Simulation summary

RPA@r2SCAN run on cubic RhIn₂ [Fm3̄m] (remark: doubtful: it includes the strain energy of another functional's geometry) finished: energy relative to the I4/mcm structure = 63.49 meV/atom